Simulation summary

Calculations on AuMnO$_2$ (space group C2/m, #12) with SCAN (remark: not the ground state) yield a largest spin moment on one atom of 3.735 μB.

With r2SCAN with spin–orbit coupling, we obtain for conduction-band electrons in F$_4$SrZn (space group I4$_1$/a, #88) a highest power factor over relaxation time (300 K) of 3.1 ×10¹⁰ W/(m K² s), a highest power factor over relaxation time (600 K) of 8.7 ×10¹⁰ W/(m K² s) and a highest power factor over relaxation time (900 K) of 16 ×10¹⁰ W/(m K² s).

With hybrid DFT (HSE06), we obtain for CaCl$_6$GeLi$_2$ (space group C2/c, #15) a computed least direct gap of 5.18 eV and a computed band gap with spin-orbit coupling of 5.14 eV.

Calculations on stannic sulfide (space group R$\bar{3}$m, #166) with TASK yield a computed excess of the least direct gap over the band gap in TASK of 0.20 eV.

With DFT (r2SCAN), we obtain for Cs$_2$F$_7$Hg$_2$ (space group P$\bar{1}$, #2) a volume of 20.6 Å³ per atom.

With HISS, we obtain for CaCoGa$_4$ (space group P2$_1$/m, #11) a density of states within about 0.4 eV of the Fermi level of 0.361 states/eV per atom.

With r2SCAN+rVV10 with HSE06 band edges, we obtain for Al on Si's site in SiSeS (space group P21/c) (in the growth that favours it most) a formation energy with Fermi level at valence band top (charge +3) of 1.02 eV, a formation energy with Fermi level at valence band top (charge +1) of 0.82 eV, a formation energy with Fermi level at valence band top (charge 0) of 0.95 eV and a formation energy with Fermi level at valence band top (charge -1) of 2.03 eV.

Calculations on F$_3$IKSb (space group P$\bar{1}$, #2) with DFT (r2SCAN) yield a nearest neighbours (Sb–F) of 1.98 Å, a nearest neighbours (K–F) of 2.70 Å and a nearest neighbours (Sb–I) of 3.24 Å.

With r2SCAN+U, we obtain for CoNi$_2$O$_8$P$_2$ (space group P2$_1$, #4) (T = 300 K) a lattice thermal conductivity of 6.0 W/(m K), an isotopically pure lattice thermal conductivity of 6.0 W/(m K), a lattice thermal conductivity in 100 nm grains of 4.0 W/(m K), a lattice thermal diffusivity of 2.3 mm²/s, an isochoric heat capacity of 2.57 MJ/(m³ K) and a heat capacity weighted anharmonic linewidth percent of frequency of 1.7.

Calculations on free holes in sodium dodecaborate (space group P2$_1$/c, #14) with r2SCAN with spin–orbit coupling (remark: The holes are so heavy that they may hop rather than move in bands, which the calculation assumes) yield a Seebeck coefficient at 600 K (doping 1e+18 per cm³) of 852 μV/K, a Seebeck coefficient at 600 K (doping 1e+19 per cm³) of 653 μV/K, a Seebeck coefficient at 600 K (doping 1e+20 per cm³) of 455 μV/K and a Seebeck coefficient at 600 K (doping 1e+21 per cm³) of 256 μV/K.

Calculations on P63/m Sr3GaN3(0001) on P-3m1 HfS2(0001) with r2SCAN+rVV10 with HSE06 band edges yield a valence offset (film less substrate) of 1.25 eV and a conduction offset (film less substrate) of 0.82 eV.

Calculations on MnCuAl (space group P4/nmm) with DFT (r2SCAN) yield a states at the Fermi level of 0.38 per eV per atom.

With DFT (r2SCAN), we obtain for molybdenum triselenide (space group Im$\bar{3}$, #204) a density of 6.295 g/cm³, a mean distance to the nearest neighbour of 2.487 Å, a lattice constant a of 8.889 Å and a mean distance from Mo to its 6 nearest neighbours of 2.487 Å.

With TASK, we obtain for CsF$_6$SnTl (space group P312, #149) (remark: doubtful) an electron effective mass of 3.32 electron masses.

Calculations on In2AlAs3 (space group I-4m2) with r2SCAN+rVV10 yield an energy above hull of 13 meV/atom, a cohesive energy of 3.47 eV/atom and a density of 5.09 g/cm³.

Calculations on a (100) slab of dilithium tungstate(IV) (film 9.8 angstroms in thickness) with TASK yield a computed band gap of 4.69 eV. Experimentally, bulk Li2WO4 (R-3) has an optical gap of 4.1 eV (direct-transition Tauc fit, Kubelka-Munk Tauc plot).

With r2SCAN+rVV10, we obtain for Au$_3$Bi$_4$Nd$_3$ (space group I$\bar{4}$3d, #220) (T = 600 K) a frequency below which heat is carried in 100 nm grains (50%) of 28 cm-1 and a frequency below which heat is carried in 100 nm grains (90%) of 70 cm-1.

With DFT (r2SCAN), we obtain for La$_2$Mn$_2$O$_3$Se$_2$ (space group I4/mmm, #139) a mean Bader charge (La) of 2.06 e, a mean Bader charge (Mn) of 1.27 e, a mean Bader charge (O) of -1.36 e and a mean Bader charge (Se) of -1.28 e.

With r2SCAN+U, we obtain for CuF$_4$Sr (space group I4/mcm, #140) a computed gap's slope with the logarithm of the volume of -0.82 eV, a gap's slope with pressure of 11.1 meV per GPa, a computed least direct gap's slope with the logarithm of the volume of -0.90 eV and a growth of the moments for 1% more volume of 0.04 %.

Calculations on O$_7$Pu$_2$Zr$_2$ (space group Fd$\bar{3}$m, #227) with hybrid DFT (HSE06) yield a computed band gap of 2.47 eV.

Calculations on a K atom occupying a Ba lattice site (KBa) in barium yttrium oxide (space group Pnma, #62) with r2SCAN with HSE06 band edges yield a unpaired electrons (charge +1) of 0.00, a unpaired electrons (charge 0) of 1 and a unpaired electrons (charge -1) of 0.00.

Calculations on a Eu atom occupying a Ba lattice site (EuBa) in AuBaFS (space group Cmme, #67) with r2SCAN with HSE06 band edges yield a unpaired electrons (charge 0) of 7.

Calculations on Ga$_3$Ru$_4$Ti$_2$ (space group P$\bar{3}$m1, #164) with DFT (r2SCAN) yield an electrons per atom (filled shells, Ti 3d) of 2.7, a band centre from the Fermi level (filled shells, Ti 3d) of -2.41 eV, an electrons per atom (filled shells, Ru 4d) of 7.4, a band centre from the Fermi level (filled shells, Ru 4d) of -2.53 eV, an electrons per atom (filled shells, Ga 4s) of 1.0 and a band centre from the Fermi level (filled shells, Ga 4s) of -7.58 eV.

With HSEsol, we obtain for O$_3$VY (space group Pnma, #62) a formation energy of -3.36 eV per atom.